Rb6S7Sn2 [P212121, no. 19] by r2SCAN+rVV10 → elastic constant (C11) 33.1 GPa, elastic constant (C12) 13.4 GPa, elastic constant (C13) 9.3 GPa, elastic constant (C22) 32.6 GPa, elastic constant (C23) 13.8 GPa, elastic constant (C33) 38.0 GPa
RhSn4Sr [Cmcm, no. 63] by r2SCAN+rVV10 → shear modulus 22 GPa, Young's modulus 59 GPa
Br3Fr2Rb [P-3m1, no. 164] by r2SCAN+rVV10 → mean Bader charge (Fr) 0.84 e, mean Bader charge (Rb) 0.84 e, mean Bader charge (Br) -0.84 e
Ga2MgO8V3 [C2/m, no. 12], (001) facet, Ga termination above 4 O, from the bulk band edges by r²SCAN → surface electron affinity 3.86 eV
CrO7P2Zn [P-1, no. 2] by r2SCAN+U (remark: the magnetic order is undecided) → largest atomic moment 3.10 μB, magnetisation 0.38 T, lead of parallel spins over the best other order -1 meV per magnetic atom
HfSi2Ti2 [P4/mbm, no. 127], (100) facet, 3.4 Å slab by GGA-PBEsol → surface energy 2.66 J/m²
CaO6Sr2W [P21/c, no. 14], Ca antisite on the Sr site (CaSr), Δμ at the growth limit of lowest defect ΔHf by r2SCAN with HSE06 band edges (remark: further charges may be stable) → formation energy with Fermi level at valence band top (charge 0) 0.17 eV
AuIrLa2Mg4 [Amm2, no. 38] by r²SCAN → absorption of a small sphere in water (400 to 700 nm) 18 μm²/μm³, absorption of a small sphere in water (700 to 1350 nm) 5.7 μm²/μm³
Mn3ScO6 [Ia-3] by HSE06, on the structure from r2SCAN → electronic permittivity 5.00
BiLa6O12 [R-3, no. 148], neutral La-site vacancy (VLa), μ_La at the La-rich limit by r²SCAN → unrelaxed formation energy 14.85 eV, change of net moment -1 μB
I6In2MnPb [R3, no. 146] by r2SCAN+U+rVV10 → mean Bader charge (Pb) 1.02 e, mean Bader charge (Mn) 1.22 e, mean Bader charge (In) 0.66 e, mean Bader charge (I) -0.59 e
AgSSeTl [I212121, no. 24] by r2SCAN+rVV10 → nearest neighbours (Ag–S) 2.50 Å, nearest neighbours (Tl–S) 2.58 Å, nearest neighbours (Ag–Se) 2.66 Å
trigonal GST225 by r2SCAN + SOC (remark: The undoped crystal's own electrons and holes change the coefficient by 10 μV/K or more up to 10¹⁸ per cm³ at 300 K, up to 10¹⁹ at 600 K and up to 10²⁰ at 900 K, and the second set's often at heavier doping and lower temperature too. Those values hang on the gap, and on giving electrons and holes the same relaxation time. r2SCAN usually makes a gap too narrow. HSE06 gives these bands a gap of 0.25 eV) → undoped Seebeck coefficient (c, 600 K) 253 μV/K
PbO2 (plumbic oxide) [Pnma, no. 62] by r²SCAN → interband ε2 (0.5 eV) 1.0, interband ε2 (0.75 eV) 1.8, interband ε2 (1 eV) 2.4, interband ε2 (1.25 eV) 2.8, interband ε2 (1.5 eV) 3.0, interband ε2 (2 eV) 3.1
GeSb6Te10 [R-3m, no. 166] by r2SCAN+rVV10 → nearest neighbours (Ge–Te) 2.98 Å, nearest neighbours (Sb–Te) 2.99 Å
Ba3I2S4 [C2/c, no. 15], (001) facet, a half layer of S termination above I, S, 3 Ba, S, I and 2 S by r2SCAN+rVV10 → filled surface states above valence top 0.47 eV, tensile surface stress averaged over directions 0.5 N/m
Ac2Cl2Sn [P-3m1, no. 164] by r2SCAN+rVV10 → mean Bader charge (Ac) 1.88 e, mean Bader charge (Sn) -2.05 e, mean Bader charge (Cl) -0.85 e
La2NiPd3Sn4 [P-4m2] by r²SCAN → wavelength (dip in reflectance) 460 nm, reflectance (dip in reflectance) 36 %
Sr5MgSn2O [Cm] by r²SCAN → volume 30.4 Å³ per atom
Mg6GaSn [Amm2] by r²SCAN → states at Fermi level with spin-orbit coupling 0.35 per eV per atom
KHgPuS3 [Cmcm] by r2SCAN+rVV10 → energy above hull 39 meV/atom, cohesive energy 3.79 eV/atom, density 6.13 g/cm³, formation energy with spin-orbit coupling -1.349 eV/atom
C26H36MnN2O14 [P-1, no. 2] by r2SCAN+rVV10 → site moments (Mn) 4.23 μB
Co2Fe8Si [C2/m, no. 12] by r²SCAN → states at the Fermi level per eV per atom of its element (Fe 3d) 0.42, states at the Fermi level per eV per atom of its element (Co 3d) 0.30, states at the Fermi level per eV per atom of its element (Si 3p) 0.23
As2CaGa2 [R-3m, no. 166] by HSE06 + SOC → undoped Seebeck coefficient with scattering by density of states (300 K) 555 μV/K, undoped Seebeck coefficient with scattering by density of states (600 K) 286 μV/K, undoped Seebeck coefficient with scattering by density of states (900 K) 203 μV/K